Calculated properties

formula  symmetry  theory  unit cell volume [Å³]  number of formula units Z
ZrMoN2  P-6m2  MACE-MPA-0 (machine-learned potential)  52.03  1